CsRbGeF6 in F-43m by SevenNet-l3i5 (machine-learned potential) -> conventional cell volume (36 atoms) 723.2 Å³
monoclinic Zn3Al3Sb2AsSe3 in Cm by r²SCAN -> unit cell volume 600.5 Å³, number of formula units Z 2
tetragonal ScAlN2 in P-4m2 by PBEsol -> unit-cell volume 49.13 Å³, number of formula units Z 1, volume per atom 12.28 Å³
tetragonal CaPt2GaGe in I4mm by SG4 -> conventional cell volume 180.8 Å³, number of formula units Z 2
orthorhombic Ca6PtAg5 in Cmmm by r²SCAN -> cell volume V 580.1 Å³, number of formula units Z 2
Cs3OCl in P63/mmc by r²SCAN+rVV10 -> unit cell volume (Z = 2) 346.2 Å³, volume per atom 34.62 Å³
tetragonal ZrSiO4 in I-4m2 by MACE-MPA-0+D3(BJ) (machine-learned potential) -> unit cell volume 139.5 Å³, number of formula units Z 2
B2 VRu by LAK -> cell volume (2 atoms) 27.75 Å³, volume per atom 13.88 Å³